Within r2SCAN meta-GGA, an As_S center (site 1 of 3) in MgZn5S3Se3 [Pm, #6] (1 in 6) is found to have a lattice constant a of 6.760 Å, a b lattice parameter of 3.963 Å, a lattice parameter c of 9.809 Å, a mean distance between the dopant and its 4 nearest neighbours of 2.449 Å and a ΔV/V (per-atom volumes) of 1.224 %.
InGa5P3Sb3 [P3m1, #156] (-1% biaxial strain in the (11-20) plane) was studied in r2SCAN meta-GGA, where its lattice constant a equals 4.102 Å, its lattice parameter c equals 20.42 Å, its mass per unit volume equals 5.101 g cm⁻³, its average nearest-neighbor distance ⟨dNN⟩ equals 2.475 Å, its minimum first-shell distance around Ga equals 2.357 Å and its distance from Ga to its farthest first-shell neighbor equals 2.641 Å.
Within DFT (PBEsol), a (100) film of NbPd (about 9 Å thick (on the ordered crystal's own axes)) is found to have a lattice constant a of 2.818 Å, a b lattice parameter of 5.019 Å, an average nearest-neighbor distance ⟨dNN⟩ of 2.670 Å and a vertical height h between the lowest and highest atoms of 6.700 Å.
Within r2SCAN meta-GGA, Ga5N4P [I-4m2, #119] (-0.5% biaxial strain in the (001) plane) is found to have a lattice constant a of 3.318 Å, a lattice parameter c of 23.37 Å, a mass per unit volume of 5.622 g cm⁻³, an average nearest-neighbor distance ⟨dNN⟩ of 2.007 Å, a minimum first-shell distance around P of 2.250 Å and a distance from P to its farthest first-shell neighbor of 2.250 Å.
Within r2SCAN meta-GGA, a Zr_La center in LaPdSn [Pnma, #62] (1 in 8) is found to have a lattice constant a of 7.642 Å, a b lattice parameter of 4.753 Å, a lattice parameter c of 7.947 Å, a mean distance between the dopant and its 16 nearest neighbours of 3.444 Å and a ΔV/V (per-atom volumes) of -2.098 %.
A Mn_Ru center in Ti3Ru2Fe [P4/mmm, #123] (25% Mn) was studied in r2SCAN meta-GGA, where its lattice constant a equals 3.015 Å, its lattice parameter c equals 9.037 Å, its mean distance between the dopant and its 8 nearest neighbours equals 2.604 Å and its ΔV/V (per-atom volumes) equals -1.721 %.
Within r2SCAN meta-GGA, Nb2C [Pnma] is found to have a lattice constant a of 10.97 Å, a b lattice parameter of 3.095 Å and a lattice parameter c of 4.977 Å.
Within r2SCAN meta-GGA, La2CuIn7 [P4mm, #99] is found to have a lattice constant a of 4.661 Å and a lattice parameter c of 11.87 Å.
SnGe3Se2Te2 [R3m, #160] (-0.75% uniaxial strain along [1-100]) was studied in r²SCAN+rVV10, where its lattice constant a equals 4.101 Å, its lattice parameter c equals 42.83 Å, its mass per unit volume equals 5.958 g cm⁻³, its average nearest-neighbor distance ⟨dNN⟩ equals 2.765 Å, its minimum first-shell distance around Ge equals 2.670 Å and its distance from Ge to its farthest first-shell neighbor equals 3.201 Å.
Ti substituting for Al in MgAl2O4 [Cmcm] (1 in 12) was studied in HSE06 hybrid DFT, where its lattice constant a equals 2.789 Å, its b lattice parameter equals 9.206 Å, its lattice parameter c equals 9.406 Å, its mean distance between the dopant and its 6 nearest neighbours equals 2.018 Å and its ΔV/V (per-atom volumes) equals 1.647 %.
GaAl7P2As6 [Pm, #6] (+2% biaxial strain in the (100) plane) was studied in HSE06 hybrid DFT, where its lattice constant a equals 6.802 Å, its b lattice parameter equals 4.056 Å, its lattice parameter c equals 13.44 Å, its mass per unit volume equals 3.512 g cm⁻³, its average nearest-neighbor distance ⟨dNN⟩ equals 2.433 Å and its minimum first-shell distance around Ga equals 2.433 Å.
A Hg_In center (site 1 of 3) in Cu4In3AlSe8 [P1, #1] (1 in 6) was studied in r2SCAN meta-GGA, where its lattice constant a equals 5.750 Å, its b lattice parameter equals 7.034 Å, its lattice parameter c equals 10.77 Å, its mean distance between the dopant and its 4 nearest neighbours equals 2.663 Å and its ΔV/V (per-atom volumes) equals -0.049 %.
Within r2SCAN meta-GGA, RbAuF4 [P4/mmm] is found to have a lattice constant a of 4.258 Å, a lattice parameter c of 6.372 Å, a mass per unit volume of 5.152 g cm⁻³, an average nearest-neighbor distance ⟨dNN⟩ of 2.240 Å and a distance from Au to its farthest first-shell neighbor of 2.129 Å. In the lab, RbAuF4 (KBrF4 type, I4/mcm) shows a density of 5.25 g/cm³ (powder, X-ray density).
Within HSE06 hybrid DFT, CaAgTeF [P4/nmm, #129] (-0.5% uniaxial strain along [001]) is found to have a lattice constant a of 4.181 Å, a lattice parameter c of 9.607 Å, a mass per unit volume of 5.826 g cm⁻³, an average nearest-neighbor distance ⟨dNN⟩ of 2.654 Å, a minimum first-shell distance around Ca of 2.416 Å and a distance from Ca to its farthest first-shell neighbor of 2.416 Å.
FrSbO3 [R-3] was studied in DFT (PBEsol), where its lattice constant a equals 5.414 Å and its lattice parameter c equals 27.19 Å.
Within r2SCAN meta-GGA, Rb3OI [P63/mmc, #194] is found to have a lattice constant a of 7.782 Å and a lattice parameter c of 6.990 Å.